| formula | space group | case | functional | work function [eV] |
|---|---|---|---|---|
| Ca-Cu-Cd compound CaCuCd2 | Cmcm, no. 63 | (112)-oriented surface | r²SCAN | 3.61 |